cesium calcium chloride (Cs₂Ca₃Cl₈) [C2/m, no. 12]
functional: r2SCAN+rVV10
electrons per atom (filled shells, Cs 5p): 6.0
band centre from the valence band top (filled shells, Cs 5p): -5.69 eV
electrons per atom (filled shells, Cl 3p): 5.8
band centre from the valence band top (filled shells, Cl 3p): -0.88 eV

zinc indium aluminum telluride (ZnInAlTe₄) [I4̄, no. 82]
functional: r2SCAN+rVV10
volume: 32 Å³ per atom

NbMnCoAl intermetallic [F4̄3m, no. 216]
functional: r2SCAN
electron effective mass: 1.70 electron masses

LaYGeSe [R3m]
functional: r2SCAN+rVV10
field gradient Vzz (Ge): 0.49 ×10²¹ V/m²
field gradient's asymmetry (Ge): 0.00
quadrupole coupling size (Ge): 2.30 MHz
highest NQR line (Ge): 0.383 MHz
field gradient Vzz (Se): -2.90 ×10²¹ V/m²
field gradient's asymmetry (Se): 0.00

Ti2NiPt [P4mm]
functional: r2SCAN
lowest optical phonon at the zone centre (negative if imaginary): 111.0 cm⁻¹

potassium thallium sulfide (K₂TlS₂) [Cmc2₁, no. 36]
functional: r2SCAN+rVV10
states at Fermi level with spin-orbit coupling: 0.13 per eV per atom

cesium lead neptunium oxide (CsPbNpO₆) [Imma, no. 74]
functional: r2SCAN
volume: 19 Å³ per atom

Y₄Ru₃Au intermetallic [P4/mmm, no. 123]
functional: r2SCAN
states at the Fermi level: 0.46 per eV per atom

CoOCl2 [Immm]
functional: r2SCAN+U+rVV10
magnetic moment: 0.9 μB per atom

Zn2OS [I-42d], (110) surface, 8.7 Å film
functional: rMS-RPBEl
surface electron affinity: 3.8 eV

strontium chromium oxide (Sr₂Cr₃O₈) [P1̄, no. 2], (011) facet, O-terminated, with O and SrCr beneath
functional: r2SCAN+U
outer atoms move out from slab middle (O): -0.13 Å

potassium indium gallium chloride (KInGa₂Cl₈) [P3̄m1, no. 164]
functional: r2SCAN+rVV10
hole mass (in the ab plane): 4.5 m_e
hole mass (along c): 9.7 m_e